Simulation summary

Within DFT (r2SCAN), CuSeS in #31 is found to have a principal EFG component Vzz at the Cu site of -1.09 ×10²¹ V/m², a quadrupole asymmetry parameter for copper of 0.25, a Cu NQCC (absolute value) of 5.81 MHz, a maximum copper nuclear quadrupole resonance (NQR) frequency of 2.93 MHz, a principal EFG component Vzz at the Se site of 42.1 ×10²¹ V/m² and a quadrupole asymmetry parameter for selenium of 0.14.
La2YbSe4 in #122 was studied in r²SCAN+rVV10, where its principal EFG component Vzz at the La site equals 5.95 ×10²¹ V/m², its quadrupole asymmetry parameter for lanthanum equals 0.18, its La NQCC (absolute value) equals 29.6 MHz, its maximum lanthanum nuclear quadrupole resonance (NQR) frequency equals 6.33 MHz, its principal EFG component Vzz at the Se site equals -3.26 ×10²¹ V/m² and its quadrupole asymmetry parameter for selenium equals 0.60.
Within r²SCAN+U, Ba3CaLa2Cu6O13 in #8 is found to have a principal EFG component Vzz at the Ca site of -1.21 ×10²¹ V/m², a quadrupole asymmetry parameter for calcium of 0.03, a Ca NQCC (absolute value) of 1.19 MHz and a maximum calcium nuclear quadrupole resonance (NQR) frequency of 0.255 MHz.
wurtz-stannite AgCd2GaS4 was studied in DFT (r2SCAN), where its principal EFG component Vzz at the Ag site equals 2.47 ×10²¹ V/m², its quadrupole asymmetry parameter for silver equals 0.13, its principal EFG component Vzz at the Cd site equals 1.67 ×10²¹ V/m², its quadrupole asymmetry parameter for cadmium equals 0.56, its principal EFG component Vzz at the Ga site equals 0.26 ×10²¹ V/m² and its quadrupole asymmetry parameter for gallium equals 0.95.
Within DFT (r2SCAN), KNbO(P2O7) in #14 is found to have a principal EFG component Vzz at the K site of 1.93 ×10²¹ V/m², a quadrupole asymmetry parameter for potassium of 0.70, a K NQCC (absolute value) of 2.81 MHz, a maximum potassium nuclear quadrupole resonance (NQR) frequency of 1.52 MHz, a principal EFG component Vzz at the Nb site of -6.65 ×10²¹ V/m² and a quadrupole asymmetry parameter for niobium of 0.16.
CsRbGeTe3 in C2/m was studied in r²SCAN+rVV10, where its principal EFG component Vzz at the Cs site equals 5.88 ×10²¹ V/m², its quadrupole asymmetry parameter for cesium equals 0.11, its Cs NQCC (absolute value) equals 0.487 MHz, its maximum cesium nuclear quadrupole resonance (NQR) frequency equals 0.104 MHz, its principal EFG component Vzz at the Rb site equals 1.95 ×10²¹ V/m² and its quadrupole asymmetry parameter for rubidium equals 0.08.
Within r²SCAN+rVV10, Ba2Pd2GaAl in Ibam is found to have a principal EFG component Vzz at the Ba site of 2.56 ×10²¹ V/m², a quadrupole asymmetry parameter for barium of 0.00, a Ba NQCC (absolute value) of 14.6 MHz, a maximum barium nuclear quadrupole resonance (NQR) frequency of 7.30 MHz, a principal EFG component Vzz at the Pd site of 1.16 ×10²¹ V/m² and a quadrupole asymmetry parameter for palladium of 0.03.
Within r²SCAN+rVV10, SrAuScTe3 in #11 is found to have a principal EFG component Vzz at the Sr site of 2.43 ×10²¹ V/m², a quadrupole asymmetry parameter for strontium of 0.89, a Sr NQCC (absolute value) of 17.9 MHz, a maximum strontium nuclear quadrupole resonance (NQR) frequency of 2.78 MHz, a principal EFG component Vzz at the Sc site of -1.05 ×10²¹ V/m² and a quadrupole asymmetry parameter for scandium of 0.74.
AcPS in #62 was studied in r²SCAN+rVV10, where its principal EFG component Vzz at the P site equals -12.6 ×10²¹ V/m² and its quadrupole asymmetry parameter for phosphorus equals 0.61.
K5AuO2At2 in Pbam was studied in r²SCAN+rVV10, where its principal EFG component Vzz at the O site equals 10.8 ×10²¹ V/m², its quadrupole asymmetry parameter for oxygen equals 0.03, its O NQCC (absolute value) equals 6.66 MHz, its maximum oxygen nuclear quadrupole resonance (NQR) frequency equals 2.00 MHz and its principal EFG component Vzz at the At site equals 5.77 ×10²¹ V/m².
TaNb2Al2 in #127 was studied in DFT (r2SCAN), where its principal EFG component Vzz at the Ta site equals 4.00 ×10²¹ V/m², its quadrupole asymmetry parameter for tantalum equals 0.00, its Ta NQCC (absolute value) equals 306 MHz, its maximum tantalum nuclear quadrupole resonance (NQR) frequency equals 65.7 MHz, its principal EFG component Vzz at the Nb site equals -3.08 ×10²¹ V/m² and its quadrupole asymmetry parameter for niobium equals 0.95.
MnAu3Zn4 in I4/mmm was studied in DFT (r2SCAN), where its principal EFG component Vzz at the Mn site equals -2.92 ×10²¹ V/m², its quadrupole asymmetry parameter for manganese equals 0.00, its Mn NQCC (absolute value) equals 23.3 MHz, its maximum manganese nuclear quadrupole resonance (NQR) frequency equals 7.00 MHz, its principal EFG component Vzz at the Zn site equals 0.50 ×10²¹ V/m² and its quadrupole asymmetry parameter for zinc equals 0.27.
Within DFT (r2SCAN), RhV2S4 in C2/m is found to have a principal EFG component Vzz at the Rh site of 4.24 ×10²¹ V/m², a quadrupole asymmetry parameter for rhodium of 0.61, a principal EFG component Vzz at the V site of 2.12 ×10²¹ V/m², a quadrupole asymmetry parameter for vanadium of 0.55, a V NQCC (absolute value) of 2.67 MHz and a maximum vanadium nuclear quadrupole resonance (NQR) frequency of 0.553 MHz.
Sc2InAl2 in #65 was studied in DFT (r2SCAN), where its principal EFG component Vzz at the Sc site equals -2.17 ×10²¹ V/m², its quadrupole asymmetry parameter for scandium equals 0.13, its Sc NQCC (absolute value) equals 11.5 MHz, its maximum scandium nuclear quadrupole resonance (NQR) frequency equals 2.47 MHz, its principal EFG component Vzz at the In site equals -11.4 ×10²¹ V/m² and its quadrupole asymmetry parameter for indium equals 0.58.
Within DFT (r2SCAN), NiPtSn2 in P-3m1 is found to have a principal EFG component Vzz at the Ni site of -2.88 ×10²¹ V/m², a quadrupole asymmetry parameter for nickel of 0.00, a Ni NQCC (absolute value) of 11.3 MHz, a maximum nickel nuclear quadrupole resonance (NQR) frequency of 5.64 MHz, a principal EFG component Vzz at the Sn site of 7.83 ×10²¹ V/m² and a quadrupole asymmetry parameter for tin of 0.00.
Within r²SCAN+U, NiSO4 in Pmn21 is found to have a principal EFG component Vzz at the Ni site of 2.18 ×10²¹ V/m², a quadrupole asymmetry parameter for nickel of 0.18, a Ni NQCC (absolute value) of 8.56 MHz, a maximum nickel nuclear quadrupole resonance (NQR) frequency of 4.30 MHz, a principal EFG component Vzz at the S site of -3.01 ×10²¹ V/m² and a quadrupole asymmetry parameter for sulfur of 0.06.
Within r²SCAN+rVV10, Ba4Pt2I in #166 is found to have a principal EFG component Vzz at the I site of 5.44 ×10²¹ V/m², a quadrupole asymmetry parameter for iodine of 0.00, an I NQCC (absolute value) of 90.6 MHz and a maximum iodine nuclear quadrupole resonance (NQR) frequency of 27.2 MHz.
Ni2CuSi4 in #166 was studied in DFT (r2SCAN), where its principal EFG component Vzz at the Ni site equals 0.83 ×10²¹ V/m², its quadrupole asymmetry parameter for nickel equals 0.00, its Ni NQCC (absolute value) equals 3.24 MHz, its maximum nickel nuclear quadrupole resonance (NQR) frequency equals 1.62 MHz, its principal EFG component Vzz at the Cu site equals -6.29 ×10²¹ V/m² and its quadrupole asymmetry parameter for copper equals 0.00.
YMg8Ni4 in #139 was studied in DFT (r2SCAN), where its principal EFG component Vzz at the Y site equals 2.62 ×10²¹ V/m², its quadrupole asymmetry parameter for yttrium equals 0.00, its principal EFG component Vzz at the Ni site equals -3.22 ×10²¹ V/m², its quadrupole asymmetry parameter for nickel equals 0.35, its Ni NQCC (absolute value) equals 12.6 MHz and its maximum nickel nuclear quadrupole resonance (NQR) frequency equals 6.43 MHz.
Within DFT (r2SCAN), TlEuW2O8 in #15 is found to have a principal EFG component Vzz at the Tl site of -2.30 ×10²¹ V/m², a quadrupole asymmetry parameter for thallium of 0.72, a principal EFG component Vzz at the W site of 29.6 ×10²¹ V/m² and a quadrupole asymmetry parameter for tungsten of 0.87.
Within r²SCAN+rVV10, Ba5GeBr5 in #12 is found to have a principal EFG component Vzz at the Ge site of 3.45 ×10²¹ V/m², a quadrupole asymmetry parameter for germanium of 0.69, a Ge NQCC (absolute value) of 16.4 MHz and a maximum germanium nuclear quadrupole resonance (NQR) frequency of 2.62 MHz.
Within r²SCAN+rVV10, C22H34Cu2I2O4S4 in #12 is found to have a principal EFG component Vzz at the Cu site of -2.29 ×10²¹ V/m², a quadrupole asymmetry parameter for copper of 0.89, a Cu NQCC (absolute value) of 12.2 MHz, a maximum copper nuclear quadrupole resonance (NQR) frequency of 6.85 MHz, a principal EFG component Vzz at the O site of -19.0 ×10²¹ V/m² and a quadrupole asymmetry parameter for oxygen of 0.90.
Within DFT (r2SCAN), Sc2CrZrS6 in R3 is found to have a principal EFG component Vzz at the Cr site of -0.09 ×10²¹ V/m², a quadrupole asymmetry parameter for chromium of 0.00, a Cr NQCC (absolute value) of 0.337 MHz, a maximum chromium nuclear quadrupole resonance (NQR) frequency of 0.168 MHz, a principal EFG component Vzz at the Zr site of -0.62 ×10²¹ V/m² and a quadrupole asymmetry parameter for zirconium of 0.00.
UCuPO in #129 was studied in DFT (r2SCAN), where its principal EFG component Vzz at the O site equals 0.40 ×10²¹ V/m², its quadrupole asymmetry parameter for oxygen equals 0.00, its O NQCC (absolute value) equals 0.248 MHz and its maximum oxygen nuclear quadrupole resonance (NQR) frequency equals 0.074 MHz.
ordered Ba0.5Sr0.5CuGe in #164 was studied in DFT (r2SCAN), where its principal EFG component Vzz at the Ge site equals -4.22 ×10²¹ V/m², its quadrupole asymmetry parameter for germanium equals 0.00, its Ge NQCC (absolute value) equals 20.0 MHz and its maximum germanium nuclear quadrupole resonance (NQR) frequency equals 3.33 MHz.
Within r²SCAN+U+rVV10, KTl2VCl6 in #148 is found to have a principal EFG component Vzz at the K site of 1.61 ×10²¹ V/m², a quadrupole asymmetry parameter for potassium of 0.00, a K NQCC (absolute value) of 2.35 MHz, a maximum potassium nuclear quadrupole resonance (NQR) frequency of 1.18 MHz, a principal EFG component Vzz at the Tl site of 2.60 ×10²¹ V/m² and a quadrupole asymmetry parameter for thallium of 0.00.
Within DFT (r2SCAN), Zr2TiPtN in #123 is found to have a principal EFG component Vzz at the Zr site of -11.0 ×10²¹ V/m², a quadrupole asymmetry parameter for zirconium of 0.16, a Zr NQCC (absolute value) of 46.7 MHz, a maximum zirconium nuclear quadrupole resonance (NQR) frequency of 13.9 MHz, a principal EFG component Vzz at the Ti site of -10.0 ×10²¹ V/m² and a quadrupole asymmetry parameter for titanium of 0.00.
Within r²SCAN+rVV10, K2UAsS5 in #36 is found to have a principal EFG component Vzz at the As site of -20.7 ×10²¹ V/m², a quadrupole asymmetry parameter for arsenic of 0.29, an As NQCC (absolute value) of 156 MHz and a maximum arsenic nuclear quadrupole resonance (NQR) frequency of 79.0 MHz.
MgVCo2 in P4/mmm was studied in DFT (r2SCAN), where its principal EFG component Vzz at the Mg site equals -0.68 ×10²¹ V/m², its quadrupole asymmetry parameter for magnesium equals 0.00, its Mg NQCC (absolute value) equals 3.29 MHz, its maximum magnesium nuclear quadrupole resonance (NQR) frequency equals 0.987 MHz, its principal EFG component Vzz at the V site equals 1.94 ×10²¹ V/m² and its quadrupole asymmetry parameter for vanadium equals 0.00.
BaCuScS3 in Cmcm was studied in DFT (r2SCAN), where its principal EFG component Vzz at the Ba site equals 4.55 ×10²¹ V/m², its quadrupole asymmetry parameter for barium equals 0.76, its Ba NQCC (absolute value) equals 25.9 MHz, its maximum barium nuclear quadrupole resonance (NQR) frequency equals 14.2 MHz, its principal EFG component Vzz at the Cu site equals -0.82 ×10²¹ V/m² and its quadrupole asymmetry parameter for copper equals 0.36.
Within r²SCAN+U, AgPuCl6 in #148 is found to have a principal EFG component Vzz at the Ag site of -0.97 ×10²¹ V/m², a quadrupole asymmetry parameter for silver of 0.00, a principal EFG component Vzz at the Cl site of 11.6 ×10²¹ V/m², a quadrupole asymmetry parameter for chlorine of 0.29, a Cl NQCC (absolute value) of 22.8 MHz and a maximum chlorine nuclear quadrupole resonance (NQR) frequency of 11.6 MHz.
Within r²SCAN+U, BaAc2Mn2O7 in #139 is found to have a principal EFG component Vzz at the Ba site of 6.39 ×10²¹ V/m², a quadrupole asymmetry parameter for barium of 0.00, a Ba NQCC (absolute value) of 36.5 MHz, a maximum barium nuclear quadrupole resonance (NQR) frequency of 18.2 MHz, a principal EFG component Vzz at the Mn site of 1.77 ×10²¹ V/m² and a quadrupole asymmetry parameter for manganese of 0.00.